{"formula": "monocalcium silicate-walstromite", "case": "point defect P_Si, site 2i at 0.27 0.77 0.98", "xc": "r2SCAN with HSE06 band edges", "remark": "further charges may be stable", "(-/+) charge transition level above the VBM [eV]": 5.00, "(-/+) charge transition level below the CBM [eV]": 1.59}